Simulation summary

K3MnRe2O9 in P-3m1; r²SCAN+U; E above hull 36 meV atom⁻¹; density of states at the Fermi level 0.16 per eV per atom; Sommerfeld constant without mass enhancement 5.9 mJ/(mol K²); mass per unit volume 6.08 g/cm3; formation enthalpy with spin-orbit coupling -2.039 eV atom⁻¹